{"compound": "AlMgLa3BaO8", "space_group": "Amm2", "method": "an optimally tuned hybrid (PBE-based)", "tuned short-range exact-exchange admixture [%]": 23.1, "⟨r²⟩ − ⟨r⟩² of the Wannier function used for tuning [Å²]": 1.60}
{"compound": "Sb3Ga2N4As", "space_group": "R3m", "system": "using the In3Ga2N4As cell parameters", "method": "PBEsol+D3(BJ)", "remark": "doubtful", "DOS within ~0.2 eV of E_F [states/eV per atom]": 0.225}
{"compound": "Heusler MnRh2Ge (1 1 0) surface", "space_group": "Fm-3m", "system": "terminated by MnRh2Ge over MnRh2Ge", "method": "r2SCAN", "E_vac − E_F [eV]": 4.68}
{"compound": "Ga2TeSe2", "space_group": "Cc", "method": "r2SCAN+rVV10", "effective electron mass at 3° to the ab-plane normal [m₀]": 0.10, "conduction-band effective mass at 3° from the a axis [m₀]": 0.19, "b-axis electron effective mass [m₀]": 0.21}
{"compound": "YCu9Sn2", "space_group": "P4/mbm", "method": "r2SCAN", "σ_abs/V for a small spherical nanoparticle in water at λ = 400–700 nm [μm²/μm³]": 15, "σ_abs/V for a small spherical nanoparticle in water at λ = 700–1350 nm [μm²/μm³]": 3.7}
{"compound": "Co3VHf2", "space_group": "R-3m", "method": "r2SCAN", "electronic DOS at the Fermi energy [per eV per atom]": 0.85}
{"compound": "TaZr4HfN6", "space_group": "P3m1", "method": "HSE06", "DOS within ~0.4 eV of E_F [states/eV per atom]": 0.235}
{"compound": "Bi2Te3(0001) covered by BaPd(010)", "method": "r2SCAN+rVV10", "remark": "this method failed a lab check: work of separation", "work of separation [J m-2]": 1.14}
{"compound": "stage-1 LiC6", "method": "r2SCAN", "visible transmittance T_vis at a film thickness of 10 nm [%]": 92, "width of the hyperbolic region [eV]": 1.09, "average interband contribution to Im(ε) in the 800–2500 nm range": 0.91}
{"compound": "Ir2S3", "space_group": "Pbcn", "method": "B3LYP", "volume [Å³ per atom]": 16.4}
{"compound": "BaCsPS4", "space_group": "Pnma", "system": "valence-band holes", "method": "r2SCAN+SOC", "Seebeck coefficient at 900 K and a carrier concentration of 1e+18 cm⁻³ [μV/K]": 718, "Seebeck coefficient at 900 K and a carrier concentration of 1e+19 cm⁻³ [μV/K]": 520, "Seebeck coefficient at 900 K and a carrier concentration of 1e+20 cm⁻³ [μV/K]": 321, "Seebeck coefficient at 900 K and a carrier concentration of 1e+21 cm⁻³ [μV/K]": 128}
{"compound": "Si-B-O-N glass (cation ratio Si:B = 66:34, N/(N+O) = 0.6)", "method": "r2SCAN+rVV10", "remark": "a learned potential made the glass", "optical dielectric constant": 3.13, "ε_static": 5.73}
{"compound": "ScLaAsTe", "space_group": "R3m", "method": "PBEsol", "B_0 [GPa]": 71}
{"compound": "KFrCl2", "space_group": "R-3m", "method": "PET-MAD-S 1.6 (machine-learned potential)", "remark": "without LO-TO splitting", "ω_max(Γ) [cm^-1]": 129}
{"compound": "AuNi4Lu (1 1 1) surface", "space_group": "F-43m", "system": "terminated by 3 Ni over Lu", "method": "r2SCAN", "E_vac − E_F [eV]": 4.81}
{"compound": "WB(112) covered by Fe3C(110)", "method": "r2SCAN+rVV10", "work of separation [J m-2]": 4.82, "shortest interfacial contact distance [angstrom]": 2.03, "contact potential difference Φ(Fe3C) − Φ(WB) [eV]": -0.324}
{"compound": "Zn4Au2Ca3", "space_group": "C2/m", "method": "r2SCAN", "elastic stiffness C11 [GPa]": 79.7, "elastic stiffness C12 [GPa]": 55.6, "elastic stiffness C13 [GPa]": 29.5, "elastic stiffness C22 [GPa]": 98.4, "elastic stiffness C23 [GPa]": 52.9, "elastic stiffness C33 [GPa]": 81.5}
{"compound": "WCu2Te4", "space_group": "I-42m", "method": "r2SCAN and r2SCAN+rVV10", "remark": "signs depend on the cell's orientation", "electro-optic tensor element r41 [pm/V]": -4.28, "electro-optic tensor element r63 [pm/V]": -3.39}
{"compound": "Zr2Pd3Au2", "space_group": "C2/m", "method": "r2SCAN", "formation enthalpy [eV/atom]": -0.76}
{"compound": "FeMnZr", "space_group": "Cmcm", "method": "r2SCAN", "modulus of elasticity in shear [GPa]": 58, "Young's modulus [GPa]": 139}
{"compound": "AgPdCaBa", "space_group": "R3m", "method": "r2SCAN", "interband contribution to ε_2 at 0.5 eV": 30, "interband contribution to ε_2 at 0.75 eV": 24, "interband contribution to ε_2 at 1 eV": 25, "interband contribution to ε_2 at 1.25 eV": 25, "interband contribution to ε_2 at 1.5 eV": 18, "interband contribution to ε_2 at 2 eV": 8.8}
{"compound": "Ni2CoBr6", "space_group": "C2/m", "method": "r2SCAN+U+rVV10 shifted to the HSE06 gap", "photon energy at which the direct absorption coefficient reaches 1 μm⁻¹ [eV]": 3.73, "calculated onset energy in excess of the band gap E_g [eV]": 0.31, "photon energy at which the direct absorption coefficient reaches 10 μm⁻¹ [eV]": 3.92, "α_dir(589 nm) [per μm]": 0.00, "ideal solar cell efficiency for a 0.5 μm thick absorber with direct absorption only [%]": 0.7}
{"compound": "HfBaF6", "space_group": "Cmme", "system": "missing F atom (VF), Wyckoff position 16o (0.19, 0.13, 0.75)", "method": "HSE06", "remark": "further charges may be stable", "donor level (1+/0) above E_v [eV]": 8.33, "donor level (1+/0) below E_c [eV]": 1.19, "acceptor level (0/1-) above E_v [eV]": 8.47, "acceptor level (0/1-) below E_c [eV]": 1.06}
{"compound": "Pd7Ni2Sb (0 0 1) surface", "space_group": "C2/m", "method": "r2SCAN", "E_surf [J m-2]": 1.19}
{"compound": "PbSbS2Cl", "space_group": "P2_1/m", "method": "r2SCAN+rVV10", "exfoliation energy per unit area [meV/Å^2]": 34.4, "layer exfoliation energy (ΔE_exf) [meV atom⁻¹]": 108, "exfoliation energy of the unrelaxed monolayer [meV/Å^2]": 43.1}
{"compound": "NbTaLa2O8", "space_group": "C2", "system": "(100)-plane biaxial strain: +1.6%", "method": "G0W0+BSE", "remark": "doubtful", "E_b^exc of the direct-exciton ground state [eV]": 0.973, "excitation energy of the lowest-lying bright excitonic state [eV]": 5.631, "refractive index n at 589 nm with electron-hole interaction": 2.110}
{"compound": "NaHgCrCl6", "space_group": "P-31c", "method": "r2SCAN+U+rVV10", "magnetization M [μB per atom]": 0.00}
{"compound": "Ba2AlTe3O12", "space_group": "R-3m", "method": "r2SCAN", "barium 5p occupation number per atom": 6.0, "centre of gravity of the occupied Ba 5p states with respect to the Fermi energy [eV]": -14.72, "aluminum 3p occupation number per atom": 0.6, "centre of gravity of the occupied Al 3p states with respect to the Fermi energy [eV]": -6.97, "tellurium 5s occupation number per atom": 0.9, "centre of gravity of the occupied Te 5s states with respect to the Fermi energy [eV]": -11.98}
{"compound": "Ag5Br2F5", "space_group": "P-1", "method": "r2SCAN shifted to the HSE06 gap", "refractive index in the long-wavelength limit": 4.37, "electronic contribution to the dielectric constant": 19.1, "long-wavelength refractive-index anisotropy": 2.747, "birefringence value (Δn) at λ = 589 nm": 0.974, "photon energy at which the direct absorption coefficient reaches 1 μm⁻¹ [eV]": 0.56}
{"compound": "ZnGa3Al", "space_group": "P-1", "method": "r2SCAN", "CIE 1976 lightness": 94, "CIELAB a* (+ red, − green)": -1, "yellowness (b*)": -1, "CIELAB chroma C*": 1}
{"compound": "MoF3", "space_group": "R-3c", "method": "r2SCAN+U", "K/G": 1.28, "v_l [km s⁻¹]": 3.42, "v_t [km s⁻¹]": 2.12, "average elastic wave velocity v_m [km s⁻¹]": 2.33, "Debye temperature θ_D [K]": 287, "lower limit of lattice thermal conductivity [W/m·K]": 0.73}
{"compound": "AlRhZr", "space_group": "P-62m", "method": "HSE06", "remark": "without LO-TO splitting", "ω_max(Γ) [cm^-1]": 341}